Simulation summary

BNU3 [Cmcm] / r2SCAN+rVV10 / unit cell volume (20 atoms): 336.8 Å³
Ca2LaBiO6 (calcium lanthanum bismuth oxide) [R-3] / TM / unit cell volume (hexagonal axes, 30 atoms): 464.8 Å³
Ga2Po2Te2Zn [C2] / r²SCAN / unit cell volume (Z = 2): 448.2 Å³
TiICl2 [P-1] / r2SCAN+U / unit cell volume (8 atoms): 252.3 Å³
ZnNi4O5 [C2/m] / r2SCAN+U / unit cell volume: 185.2 Å³ / number of formula units Z: 2 / volume per atom: 9.260 Å³
In [I-43m] / GGA-PBE / unit cell volume (58 atoms): 1619 Å³
antifluorite lithium selenide [Fm-3m] / GGA-PBEsol / unit cell volume: 210.3 Å³ / number of formula units Z: 4 / volume per atom: 17.53 Å³
LaPdIn2 intermetallic [Fm-3m] / r²SCAN / unit cell volume: 375.7 Å³ / number of atoms in the cell: 16 / volume per atom: 23.48 Å³
O6SbSnY [P21/c] / HSE / unit cell volume: 447.5 Å³ / number of formula units Z: 4
P2PbTe4 [R-3m] / rVV10 / unit cell volume (hexagonal axes): 615.2 Å³ / number of atoms in the cell: 21
cadmium germanium nitride [I-42d] / GGA-PBEsol / unit cell volume (16 atoms): 207.6 Å³
La5Ag2Bi intermetallic [I4/mcm] / r²SCAN / unit cell volume: 1021 Å³ / number of atoms in the cell: 32
K2LiO9Sb3 [P-3] / r²SCAN / unit cell volume (30 atoms): 421.8 Å³ / volume per atom: 14.06 Å³
α-cesium lead triiodide [Pm-3m] / GGA-PBEsol / unit cell volume: 244.8 Å³ / number of formula units Z: 1
spinel Fe2GeO4 / GGA-PBE / unit cell volume: 604.1 Å³ / number of atoms in the cell: 56
CsPtAg intermetallic [P63/mmc] / r²SCAN / unit cell volume: 189.8 Å³ / number of atoms in the cell: 6
rock-salt plutonium monoantimonide / DFT-LDA / unit cell volume: 225.9 Å³ / number of atoms in the cell: 8
TiMoRu3Co3 intermetallic [Pm] / GGA-PBE / unit cell volume (Z = 1): 103.5 Å³ / volume per atom: 12.93 Å³
W2Ru6SiGe3 [I4mm] / PET-OMat-S (machine-learned potential) / unit cell volume: 336.8 Å³ / number of formula units Z: 2
MgZn2O3 (magnesium zinc oxide) [P63mc] / MACE-MPA-0 (machine-learned potential) / unit cell volume: 147.9 Å³ / number of atoms in the cell: 12
GaSbO4 [Cmmm] / r2SCANh / unit cell volume (12 atoms): 127.8 Å³ / volume per atom: 10.65 Å³
Ta4Hf3VC6 (tantalum hafnium vanadium carbide) [P1] / SevenNet-l3i5 (machine-learned potential) / unit cell volume (14 atoms): 180.4 Å³
Ba2PdPt2B2 [Cmcm] / r²SCAN / unit cell volume (28 atoms): 524.4 Å³ / volume per atom: 18.73 Å³
Ta3Mn3Sn2 intermetallic [P-6m2] / GGA-PBE / unit cell volume: 134.6 Å³ / number of atoms in the cell: 8
HgAg6Cl8 (mercury silver chloride) [Fm-3m] / GGA-PBEsol / unit cell volume: 1293 Å³ / number of formula units Z: 4
F4H2InK3 [C2/m] / PET-MAD-S 1.6 (machine-learned potential) / unit cell volume: 353.8 Å³ / number of formula units Z: 2 / volume per atom: 17.69 Å³
Hf6In3C4 (hafnium indium carbide) [P-6m2] / r²SCAN / unit cell volume: 217.5 Å³ / number of formula units Z: 1
Tm2HfO4Br2 [Ccce] / GGA-PBE / unit cell volume: 675.7 Å³ / number of formula units Z: 4 / volume per atom: 18.77 Å³
ordered BeTe0.5Se0.5 [P-4m2] / r2SCAN+rVV10 / unit cell volume (4 atoms): 78.72 Å³
CaGe2Ir2 [I4/mmm] / HSE / unit cell volume: 184.3 Å³ / number of formula units Z: 2 / volume per atom: 18.43 Å³
Li2Pd(OH)6·2H2O [P21/c] / r2SCAN+rVV10 / unit cell volume: 312.5 Å³ / number of atoms in the cell: 42
Ga2SSe [P-6m2] / PBE+D3(BJ) / unit cell volume: 184.5 Å³ / number of formula units Z: 2